Simulation summary

When AgPu(PO₄)₂ [No. 2] is calculated with r²SCAN+U, the mean Bader charge (Ag) is 1.14 e, the mean Bader charge (Pu) is 2.67 e, the mean Bader charge (P) is 3.88 e and the mean Bader charge (O) is -1.45 e. When Ti₂Cu₂Zn [No. 139] is calculated with r2SCAN, the mean Bader charge (Cu) is -0.71 e and the mean Bader charge (Zn) is 0.07 e. We ran r2SCAN on thortveitite-type Er₂Si₂O₇ and found that its mean Bader charge (Er) is 2.27 e, its mean Bader charge (Si) is 3.33 e and its mean Bader charge (O) is -1.60 e. We ran r2SCAN on Sr₄ZnGa₃ [No. 25] and found that its mean Bader charge (Sr) is 1.27 e, its mean Bader charge (Zn) is -1.09 e and its mean Bader charge (Ga) is -1.33 e. We ran r2SCAN on Pd₃AuGa [No. 2] and found that its mean Bader charge (Pd) is -0.16 e, its mean Bader charge (Au) is -0.25 e and its mean Bader charge (Ga) is 0.73 e. We ran r²SCAN+rVV10 on Y₄SnBiSe₂ [No. 10] and found that its mean Bader charge (Y) is 1.70 e, its mean Bader charge (Sn) is -1.97 e, its mean Bader charge (Bi) is -1.72 e and its mean Bader charge (Se) is -1.56 e. We ran r2SCAN on TiCuGa [No. 71] and found that its mean Bader charge (Ti) is 1.27 e, its mean Bader charge (Cu) is -0.70 e and its mean Bader charge (Ga) is -0.57 e. When La8RuGa2 [C2/m] is calculated with r2SCAN, the mean Bader charge (La) is 0.70 e, the mean Bader charge (Ru) is -2.12 e and the mean Bader charge (Ga) is -1.75 e. When C12H11NO3 [Pc] is calculated with r²SCAN+rVV10, the mean Bader charge (C) is 0.26 e, the mean Bader charge (H) is 0.18 e, the mean Bader charge (O) is -1.26 e and the mean Bader charge (N) is -1.38 e. When ScAg₃In [No. 63] is calculated with r2SCAN, the mean Bader charge (Sc) is 1.55 e, the mean Bader charge (Ag) is -0.56 e and the mean Bader charge (In) is 0.14 e. We ran r2SCAN on AuZr₂S₄ [No. 227] and found that its mean Bader charge (Au) is 0.27 e, its mean Bader charge (Zr) is 2.08 e and its mean Bader charge (S) is -1.11 e. We ran r2SCAN on Ag₃Sc₃AlSe₈ [No. 166] and found that its mean Bader charge (Ag) is 0.47 e, its mean Bader charge (Sc) is 1.79 e, its mean Bader charge (Al) is 2.22 e and its mean Bader charge (Se) is -1.13 e. When Co₂Sb₃Te [No. 6] is calculated with r2SCAN, the mean Bader charge (Co) is -0.15 e, the mean Bader charge (Sb) is 0.16 e and the mean Bader charge (Te) is -0.16 e. We ran r2SCAN on CaZnSiO₄ [No. 63] and found that its mean Bader charge (Ca) is 1.62 e, its mean Bader charge (Zn) is 1.32 e, its mean Bader charge (Si) is 3.30 e and its mean Bader charge (O) is -1.56 e. When SrLa₄Se₅ [No. 12] is calculated with r²SCAN+rVV10, the mean Bader charge (Sr) is 1.43 e, the mean Bader charge (La) is 1.55 e and the mean Bader charge (Se) is -1.53 e. We ran r2SCAN on V₆Mo₅Pd [No. 71] and found that its mean Bader charge (V) is 0.73 e, its mean Bader charge (Mo) is -0.60 e and its mean Bader charge (Pd) is -1.36 e. We ran r2SCAN on Fe₃Co₃Ga₂ [No. 47] and found that its mean Bader charge (Fe) is 0.18 e, its mean Bader charge (Co) is -0.28 e and its mean Bader charge (Ga) is 0.15 e. When Y₂FeO₅ [No. 62] is calculated with r²SCAN+U, the mean Bader charge (Y) is 2.26 e, the mean Bader charge (Fe) is 1.91 e and the mean Bader charge (O) is -1.29 e. When TaIr₄Al₅ [No. 123] is calculated with r2SCAN, the mean Bader charge (Ta) is -0.25 e, the mean Bader charge (Ir) is -2.41 e and the mean Bader charge (Al) is 1.98 e. We ran r2SCAN on Ba₃Cu₂O₅ [No. 71] and found that its mean Bader charge (Ba) is 1.51 e, its mean Bader charge (Cu) is 0.95 e and its mean Bader charge (O) is -1.29 e. We ran r²SCAN+U on SrCoAs2O7 [P21/c] and found that its mean Bader charge (Sr) is 1.71 e, its mean Bader charge (Co) is 1.43 e, its mean Bader charge (As) is 2.82 e and its mean Bader charge (O) is -1.26 e. We ran r²SCAN+rVV10 on C₆H₈N₁₀S₂Zn [No. 2] and found that its mean Bader charge (Zn) is 1.26 e, its mean Bader charge (C) is 0.42 e, its mean Bader charge (N) is -0.68 e, its mean Bader charge (H) is 0.30 e and its mean Bader charge (S) is 0.30 e. We ran r2SCAN on Ca₂Sc₃Sn₄ [No. 14] and found that its mean Bader charge (Ca) is 1.36 e, its mean Bader charge (Sc) is 1.45 e and its mean Bader charge (Sn) is -1.77 e. We ran r2SCAN on Ag₃InGa₃ [No. 194] and found that its mean Bader charge (Ag) is -0.24 e, its mean Bader charge (In) is 0.50 e and its mean Bader charge (Ga) is 0.08 e.